First-principles data

LaIrGa2Ge (I4mm) by r²SCAN → net moment 0.00 μB/formula unit
Pb2WO5 (C2/m) by HSE06 → net moment 0.00 μB/formula unit
K4CoH6 (Im-3m) by r²SCAN → net moment 0.00 μB/formula unit
Cr2MnSi6 (Immm) by PBE → net moment 0.00 μB/formula unit
Ca8La8MnFe8Sn7O48 (P1) by r²SCAN+U → net moment 0.00 μB/formula unit
Li11N4 (Pm) by r²SCAN (remark: the magnetic order is undecided) → net moment 0.97 μB/formula unit
In2RuO6 (P42/mnm) by r²SCAN (remark: the magnetic order is undecided) → net moment 2.00 μB/formula unit
NiHf11O24 (P-1) by r²SCAN → net moment 0.00 μB/formula unit
Mg2In2S5 (P-3m1) by r²SCAN → net moment 0.00 μB/formula unit
Ca5Cu2Ir2O12 (P1) by r²SCAN+U → net moment 0.00 μB/formula unit
CoNi3F4Br4 (Cm) by HISS (remark: not the ground state) → net moment 9.0 μB/formula unit
TiAg2Al (P4/mmm) by LDA (remark: another spin order may be lower) → net moment 0.69 μB/formula unit
L10 RhMn (P4/mmm) by MVS → net moment 0.00 μB/formula unit
Ti4O5 (I4/m) by r²SCAN → net moment 0.00 μB/formula unit
Lu3TaO7 (P21/c) by r²SCAN → net moment 0.00 μB/formula unit
V2TiReS8 (Pmm2) by r²SCAN (remark: another spin order may be lower) → net moment 1.15 μB/formula unit